EuPtBr6 in C2/c
functional: r²SCAN+rVV10
energy above hull: 0.0 meV/atom
cohesive energy: 3.29 eV/atom
states at Fermi level: 0.59 per eV per atom
unenhanced Sommerfeld coefficient: 11.04 mJ/(mol K²)
density: 6.02 g/cm³
formation energy with spin-orbit coupling: -1.108 eV/atom

TbSb3Se6 in #11
functional: r²SCAN+rVV10, harmonic
ratio of the lowest phonon gap's upper edge to its lower (1 if there is no gap) by r2SCAN: 1
zero-point energy by r2SCAN: 22.4 meV per atom
vibrational entropy at 298 K by r2SCAN: 421 J/(mol K)

Ti3AuAl2 in P4/mmm
functional: r²SCAN
energy above hull: 55 meV/atom
cohesive energy: 4.56 eV/atom
states at Fermi level: 0.60 per eV per atom
unenhanced Sommerfeld coefficient: 8.58 mJ/(mol K²)
density: 6.66 g/cm³
formation energy with spin-orbit coupling: -0.459 eV/atom

VCo3 in #194, (0001)-oriented surface, 6.0 Å thick film
functional: PBEsol+DMFT
electronic heat capacity coefficient γ: 31.792 mJ/(mol K²)

Y2Ge2Bi in #127
functional: r²SCAN
energy above hull: 133 meV/atom
cohesive energy: 4.39 eV/atom
states at Fermi level: 0.48 per eV per atom
unenhanced Sommerfeld coefficient: 5.65 mJ/(mol K²)
density: 7.28 g/cm³
formation energy with spin-orbit coupling: -0.714 eV/atom

YPtAgAu in #216
functional: r²SCAN
energy above hull: 114 meV/atom
cohesive energy: 4.71 eV/atom
states at Fermi level: 0.32 per eV per atom
unenhanced Sommerfeld coefficient: 3.04 mJ/(mol K²)
density: 12.57 g/cm³
formation energy with spin-orbit coupling: -0.657 eV/atom

Ni2HfGe in #63
functional: r²SCAN
energy above hull: 69 meV/atom
cohesive energy: 5.47 eV/atom
states at Fermi level: 0.58 per eV per atom
unenhanced Sommerfeld coefficient: 5.44 mJ/(mol K²)
density: 10.93 g/cm³
formation energy with spin-orbit coupling: -0.581 eV/atom

CuNbO3 in R3c
functional: r²SCAN+U, harmonic
ratio of the lowest phonon gap's upper edge to its lower (1 if there is no gap) by r2SCAN+U: 1.07
zero-point energy by r2SCAN+U: 57.7 meV per atom
vibrational entropy at 298 K by r2SCAN+U: 119.5 J/(mol K)

Ba2CuO3 in #71, (001)-plane biaxial strain: +1.5%, cell clamped out of plane
functional: PBEsol+DMFT
electronic heat capacity coefficient γ: 1.956 mJ/(mol K²)

LaCuSe2 in #14
functional: r²SCAN+rVV10
vibrational entropy (50 K): 26.8 J/(mol K)
vibrational entropy (100 K): 68.8 J/(mol K)
vibrational entropy (200 K): 127.6 J/(mol K)
vibrational entropy (298 K): 165.6 J/(mol K)
vibrational entropy (600 K): 234.0 J/(mol K)
vibrational entropy (1000 K): 284.4 J/(mol K)

Ti3Fe2In in #123
functional: PBEsol+DMFT
electronic heat capacity coefficient γ: 16.056 mJ/(mol K²)

CuNiMnO4 in #74
functional: harmonic phonons (r²SCAN+U, with PBEsol+U's Born charges)
vibrational entropy at 298 K by r2SCAN+U: 121.8 J/(mol K)
harmonic heat capacity at 298 K by r2SCAN+U: 130.9 J/(mol K)
lowest phonon among the waves that double the cell (negative if imaginary) by r2SCAN+U: 56 cm⁻¹
ratio of the lowest phonon gap's upper edge to its lower (1 if there is no gap) by r2SCAN+U: 1.01
highest phonon at Γ without the LO shift by r2SCAN+U: 671 cm⁻¹
most imaginary phonon (negative, or 0 if there is none) by r2SCAN+U: 0 cm⁻¹

amorphous Si56B25Al10Li9 oxide
functional: r²SCAN+rVV10
remark: a learned potential made the glass
vibrational entropy at 300 K: 1.71 k_B per atom
zero-point energy: 108 meV/atom

Ta4SnC2 in Cmcm, element: Ta
functional: r²SCAN, harmonic
ratio of the lowest phonon gap's upper edge to its lower (1 if there is no gap) by r2SCAN: 2.2
zero-point energy by r2SCAN: 49.2 meV per atom
vibrational entropy at 298 K by r2SCAN: 200.2 J/(mol K)
mean frequency of Ta's vibrations by r2SCAN: 134 cm⁻¹
mean force constant of Ta by r2SCAN: 240 N/m
root-mean-square displacement of Ta along one axis at 0 K by r2SCAN: 0.0289 Å

a-Te0.55Sb0.32Se0.13
functional: r²SCAN+rVV10
remark: a learned potential made the glass
vibrational entropy at 300 K: 6.01 k_B per atom
zero-point energy: 17.4 meV/atom

Pd8Au in #139
functional: r²SCAN
energy above hull: 7 meV/atom
cohesive energy: 4.04 eV/atom
states at Fermi level: 1.53 per eV per atom
unenhanced Sommerfeld coefficient: 32.40 mJ/(mol K²)
density: 12.7 g/cm³
formation energy with spin-orbit coupling: -0.023 eV/atom

Sc2Mg3Co3 in #166
functional: PET-OMat, harmonic, on a structure that the potential relaxed and DFT didn't
ratio of the lowest phonon gap's upper edge to its lower (1 if there is no gap) by a learned potential: 1
zero-point energy by a learned potential: 33.9 meV per atom
vibrational entropy at 298 K by a learned potential: 245.6 J/(mol K)

HfTa5B4 in #83
functional: r²SCAN
energy above hull: 67 meV/atom
cohesive energy: 7.75 eV/atom
states at Fermi level: 0.33 per eV per atom
unenhanced Sommerfeld coefficient: 7.8 mJ/(mol K²)
density: 14.6 g/cm³
formation energy with spin-orbit coupling: -0.660 eV/atom

Ni4InSn6 in I-42m
functional: PBEsol+DMFT
electronic heat capacity coefficient γ: 12.50 mJ/(mol K²)

YScP2 in #166
functional: PET-OMAD-S (machine-learned potential)
lowest optical phonon at the zone centre (negative if imaginary): 170.9 cm⁻¹
mean linear thermal expansion coefficient at 300 K: 10.54 10⁻⁶/K
thermal expansion coefficient across the c axis at 300 K: 11.45 10⁻⁶/K
thermal expansion coefficient along the c axis at 300 K: 8.712 10⁻⁶/K
mean Grüneisen parameter at 300 K: 1.553
heat capacity at constant pressure at 300 K: 91.08 J/(mol K)

rubidium hexafluoronickelate(IV) (Rb2NiF6) in #225
functional: r²SCAN+U
isochoric heat capacity (50 K): 62.1 J/(mol K)
isochoric heat capacity (100 K): 107.1 J/(mol K)
isochoric heat capacity (200 K): 160.2 J/(mol K)
isochoric heat capacity (298 K): 187.2 J/(mol K)
isochoric heat capacity (600 K): 213.3 J/(mol K)
isochoric heat capacity (1000 K): 220.5 J/(mol K)

TaVRh2 in #123
functional: r²SCAN
energy above hull: 32 meV/atom
cohesive energy: 6.37 eV/atom
states at Fermi level: 0.67 per eV per atom
unenhanced Sommerfeld coefficient: 6.36 mJ/(mol K²)
density: 12.34 g/cm³
formation energy with spin-orbit coupling: -0.496 eV/atom

Ti4NbC4 in I4/m
functional: r²SCAN+DMFT at 600 K with a fixed double counting
magnetic ions' share of the states at the poorer edge of the gap by DMFT, taken as 0 if there is no gap or a wide band sets it: 0.00 %
electronic heat capacity coefficient by DMFT: 9 mJ/(mol K²)

V4AuGeC2 in P-6m2
functional: r²SCAN
energy above hull: 31 meV/atom
cohesive energy: 5.63 eV/atom
states at Fermi level: 0.65 per eV per atom
unenhanced Sommerfeld coefficient: 12.16 mJ/(mol K²)
density: 8.55 g/cm³
formation energy with spin-orbit coupling: -0.490 eV/atom